Pb4SSe2Te in R3m
functional: DFT (r2SCAN)
remark: doubtful
mean electron effective mass: 0.16 m_e

YMgCuP2 in P3m1
functional: DFT (r2SCAN)
powder d: 25.9 pm/V
largest d with pump and harmonic polarised alike: 33.8 pm/V
Miller ratio: 0.019 pm/V

BaLi2Se2 in I4/mmm, No. 139
functional: DFT (PBEsol)
computed smallest direct gap: 1.545 eV

FePS in P2_1/c, No. 14
functional: DFT (r2SCAN)
quadrupole coupling size (S): 10.5 MHz
highest NQR line (S): 5.54 MHz

Sr6ScAl(BO3)6 in R-3, No. 148, Mg substituting for Al, in the growth regime where the defect forms most readily
functional: r2SCAN with HSE06 band edges
remark: further charges may be stable
formation energy with Fermi level at valence band top (charge 0): 1.10 eV
formation energy with Fermi level at valence band top (charge -1): 2.50 eV

NbAu2 in P6/mmm, No. 191, Ni substituting for Au, substitution level 1/18
functional: DFT (PBEsol)
substitution energy: -0.24 eV

BaIr2P2 in I4/mmm, No. 139
functional: DFT (r2SCAN)
vibrational free energy (50 K): 35 meV/atom
vibrational free energy (100 K): 30 meV/atom
vibrational free energy (200 K): 10 meV/atom
vibrational free energy (298 K): -19 meV/atom
vibrational free energy (600 K): -153 meV/atom
vibrational free energy (1000 K): -389 meV/atom

PbAl2Si2O8 feldspar
functional: DFT (r2SCAN)
elastic constant (C44): 25.3 GPa
elastic constant (C55): 35.0 GPa
elastic constant (C66): 16.3 GPa
elastic constant (C15): 26.1 GPa
elastic constant (C25): -9.3 GPa
elastic constant (C35): 5.2 GPa

LiLa(CO3)2 in C2/c, No. 15
functional: DFT (r2SCAN)
bulk over shear modulus: 2.65
longitudinal sound speed: 6.12 km/s
transverse sound speed: 3.07 km/s
mean sound speed: 3.44 km/s
Debye temperature: 456 K
minimum lattice thermal conductivity: 1.4 W/(m K)

a-Ga2O3-ZnO-WO3 (molar ratio 36.1:44.9:19)
functional: r2SCAN+rVV10
remark: a learned potential made the glass; this method failed its lab check; its conductivities tend to be low
Allen-Feldman thermal conductivity at 300 K: 0.715 W/(m K)
thermal diffusivity at 300 K: 0.290 mm²/s

Hf2Ni2Pt in P4/mbm
functional: DFT (r2SCAN)
shear modulus: 69.6 GPa
Young's modulus: 186 GPa
Poisson ratio: 0.34
density: 14.5 g/cm³
hydrostatic bulk modulus: 189 GPa
universal anisotropy index: 0.26

MgCdZn4Se6 in P3m1, No. 156, -1.5% axial strain in the [1-100] direction
functional: MS-PBEl
hole mass (harmonic mean over directions): 0.424 m_e

Ba3Pt4Ge4 in Immm, No. 71
functional: DFT (r2SCAN)
plasma frequency: 3.20 eV
rms Fermi velocity: 4.26 ×10⁵ m/s
resistivity times mean free path: 23.1 ×10⁻¹⁶ Ω m²
lowest plasma frequency: 2.20 eV
highest plasma frequency: 3.76 eV
resistivity times mean free path along best axis: 16.9 ×10⁻¹⁶ Ω m²

Mg8NiRh2 in C2/m
functional: DFT (r2SCAN)
electrons per atom (filled shells, Ni 3d): 9.1
band centre from the Fermi level (filled shells, Ni 3d): -1.37 eV
electrons per atom (filled shells, Rh 4d): 9.0
band centre from the Fermi level (filled shells, Rh 4d): -2.13 eV

CsCl-type ScCu, (111) face, a half layer of Cu termination above Sc
functional: DFT (r2SCAN)
surface energy: 1.55 J/m2

TiSe3 in Cmcm, No. 63
functional: rVV10
density of states within about 0.2 eV of the Fermi level: 0.200 states/eV per atom

a-SnO2-Ga2O3 (molar ratio 78:22)
functional: r2SCAN+rVV10
remark: a learned potential made the glass
density: 6.19 g/cm³

Ta2NbAsN2 in Amm2, No. 38
functional: TM
formation energy: -0.87 eV/atom

GaMo3Te3 in P-3
functional: r2SCAN+rVV10
net magnetic moment: 0.00 μB/atom

Y3Au2Al7 in Cmmm, No. 65
functional: DFT (r2SCAN)
electrons per atom (filled shells, Y 4d): 2.2
band centre from the Fermi level (filled shells, Y 4d): -2.19 eV
electrons per atom (filled shells, Au 5d): 9.5
band centre from the Fermi level (filled shells, Au 5d): -6.04 eV
electrons per atom (filled shells, Al 3p): 2.3
band centre from the Fermi level (filled shells, Al 3p): -3.06 eV

BaAl2S4 in Cccm
functional: r2SCAN+rVV10 shifted to the HSE06 gap
refractive index at 589 nm (along a): 2.13
refractive index at 589 nm (along b): 2.09
refractive index at 589 nm (along c): 2.10

V2Se3 in C2/c, No. 15
functional: DFT (r2SCAN)
formation energy: -0.98 eV/atom

a-O60Sc40, H interstitial, average over sites
functional: hybrid DFT (HSE06)
remark: this method failed its lab check; a learned potential made the glass
transition level above valence band (+1/0): 5.01 eV
transition level below conduction band (+1/0): 0.48 eV
transition level above valence band (0/-1): 2.50 eV
transition level below conduction band (0/-1): 2.98 eV
transition level above valence band (+1/-1): 3.76 eV
transition level below conduction band (+1/-1): 1.73 eV

C19H21NO3 in P1, No. 1
functional: hybrid DFT (HSE06)
computed band gap: 5.04 eV